DFT results

compound & symmetry & method & result \\
\hline
hexagonal Ag6SnBi & P-6m2 & DFT-r2SCAN & reflectance (λ = 450 nm) 67 %; reflectance (λ = 550 nm) 65 %; reflectance (λ = 633 nm) 68 %; reflectance (λ = 650 nm) 69 % \\
hexagonal La3RuBi & P63/mmc & r²SCAN+rVV10 & absorptive part of the interband relative permittivity at 0.5 eV 50; absorptive part of the interband relative permittivity at 0.75 eV 28; absorptive part of the interband relative permittivity at 1 eV 16; absorptive part of the interband relative permittivity at 1.25 eV 20; absorptive part of the interband relative permittivity at 1.5 eV 19; absorptive part of the interband relative permittivity at 2 eV 22 \\
triclinic CsGeTaS5 & P-1 & r²SCAN+rVV10 shifted to the HSE06 gap & n(0) 2.61; electronic contribution to the dielectric constant 6.81; refractive index at 589 nm 3.04; long-wavelength birefringence 0.611; birefringence value (Δn) at λ = 589 nm 1.054; direct absorption edge (α = 1 μm⁻¹) 1.77 eV \\
monoclinic ZrMo2O8 & C2/m & DFT-HSE06 & computed band-gap energy 4.29 eV \\